Computed values

With r²SCAN, we obtain for MgMnCu4Al2 in P4/mmm a distance to the convex hull of 37 meV/atom, a cohesive energy of 3.66 eV atom⁻¹, a Fermi-level density of states of 0.27 per eV per atom, a bare electronic specific heat coefficient γ of 5.12 mJ/(mol K²) and a crystal density of 6.02 g cm⁻³.
Calculations on Ga₂InMg₈ in C2/m, #12 with r²SCAN yield a distance to the convex hull of 31 meV/atom, a cohesive energy of 2.08 eV atom⁻¹, a Fermi-level density of states of 0.33 per eV per atom, a bare electronic specific heat coefficient γ of 8.6 mJ/(mol K²) and a crystal density of 3.20 g cm⁻³.
With r2SCAN+U, we obtain for 4H-BaCrO3 in P63/mmc a distance to the convex hull of 64 meV/atom, a Fermi-level density of states of 0.60 per eV per atom, a bare electronic specific heat coefficient γ of 7.10 mJ/(mol K²) and a crystal density of 6.13 g cm⁻³.
Calculations on Sr₄Ba₅ in I4/mmm, #139 with r²SCAN yield a distance to the convex hull of 25 meV/atom, a cohesive energy of 1.92 eV atom⁻¹, a Fermi-level density of states of 1.01 per eV per atom, a bare electronic specific heat coefficient γ of 21.51 mJ/(mol K²) and a crystal density of 3.06 g cm⁻³.